| Crystal | Space group | Case | Theory | Remark | Result |
|---|---|---|---|---|---|
| orthorhombic Cs2UO9P2 | Pmmn | H interstitial | r²SCAN with HSE06 band edges | - | zero-phonon line (ZPL) for hole capture at q = 0 2.95 eV; lattice reorganization energy λ (h⁺ capture, initial q = 0) 0.54 eV; mean phonon energy Eph for capture of a hole by the 0 charge state 106 meV; classical activation energy for non-radiative capture of a hole by the defect with charge 0 2.72 eV; luminescence band maximum for radiative capture of a hole by the defect with charge 0 2.41 eV; emission linewidth at 300 K for hole capture by the 0 charge state 0.57 eV |
| hexagonal RbMgF3 | P63/mmc | Sc on Mg's site, site 2a at 0 0 0 | r²SCAN with HSE06 band edges | further charges may be stable | zero-phonon line (ZPL) for hole capture at q = 0 7.47 eV; lattice reorganization energy λ (h⁺ capture, initial q = 0) 1.59 eV; mean phonon energy Eph for capture of a hole by the 0 charge state 56 meV; lower bound on the Huang–Rhys factor S for hole capture in charge state 0 28.5; luminescence band maximum for radiative capture of a hole by the defect with charge 0 5.88 eV |
| ZnInGaO4 | R3m | O vacancy, site 3a at 0 0 0.36 | r²SCAN with HSE06 band edges | further charges may be stable | zero-phonon line (ZPL) for hole capture at q = 0 2.50 eV; lattice reorganization energy λ (h⁺ capture, initial q = 0) 0.95 eV; mean phonon energy Eph for capture of a hole by the 0 charge state 35 meV; lower bound on the Huang–Rhys factor S for hole capture in charge state 0 26.8; classical activation energy for non-radiative capture of a hole by the defect with charge 0 0.63 eV; luminescence band maximum for radiative capture of a hole by the defect with charge 0 1.55 eV |
| orthorhombic ordered Sr0.5Ca0.5CO3 | Pmc2_1 | F substitutional on O, Wyckoff 2b, (x, y, z) = (0.5, 0.15, 0.88) | r²SCAN with HSE06 band edges | - | zero-phonon line (ZPL) for hole capture at q = 0 3.60 eV; lattice reorganization energy λ (h⁺ capture, initial q = 0) 2.99 eV; mean phonon energy Eph for capture of a hole by the 0 charge state 64 meV; lower bound on the Huang–Rhys factor S for hole capture in charge state 0 47.0; classical activation energy for non-radiative capture of a hole by the defect with charge 0 0.03 eV |
| monoclinic TlSbP2Se6 | P2_1 | Se monovacancy, 2a site at (0.09, 0.7, 0.23) | r²SCAN+rVV10 with HSE06 band edges | further charges may be stable | ZPL (e⁻ capture at q = +1) 1.83 eV; lattice relaxation energy for electron capture by the +1 charge state 0.48 eV; mean phonon energy ħω for electron capture at q = +1 31 meV; Huang–Rhys factor (lower bound) for electron capture in the +1 charge state 15.5; classical barrier for electron capture by multiphonon emission at a center of charge +1 0.96 eV; luminescence peak if a centre of charge +1 captures an electron radiatively 1.35 eV |
| Mg2Cd2TeSe3 | C2 | Mg vacancy | r²SCAN+rVV10 with HSE06 band edges | further charges may be stable | ZPL (e⁻ capture at q = -1) 0.95 eV; lattice relaxation energy for electron capture by the -1 charge state 0.39 eV; mean phonon energy ħω for electron capture at q = -1 18 meV; Huang–Rhys factor (lower bound) for electron capture in the -1 charge state 21.3; classical barrier for electron capture by multiphonon emission at a center of charge -1 0.20 eV; luminescence peak if a centre of charge -1 captures an electron radiatively 0.56 eV |
| hexagonal Sc2(SeO3)3 (scandium(III) selenite) | P6_3/m | O monovacancy, lattice site 12i, frac. coords [0.17, 0.75, 0.58] | r²SCAN with HSE06 band edges | further charges may be stable | ZPL (e⁻ capture at q = +1) 3.37 eV; lattice relaxation energy for electron capture by the +1 charge state 1.07 eV; mean phonon energy ħω for electron capture at q = +1 73 meV; Huang–Rhys factor (lower bound) for electron capture in the +1 charge state 14.7; classical barrier for electron capture by multiphonon emission at a center of charge +1 1.24 eV; luminescence peak if a centre of charge +1 captures an electron radiatively 2.30 eV |
| orthorhombic AlGaZnO4 | Imma | Ga monovacancy | r²SCAN with HSE06 band edges | - | ZPL (e⁻ capture at q = -2) 2.12 eV; lattice relaxation energy for electron capture by the -2 charge state 1.13 eV; mean phonon energy ħω for electron capture at q = -2 67 meV; Huang–Rhys factor (lower bound) for electron capture in the -2 charge state 16.8; classical barrier for electron capture by multiphonon emission at a center of charge -2 0.22 eV; luminescence peak if a centre of charge -2 captures an electron radiatively 0.99 eV |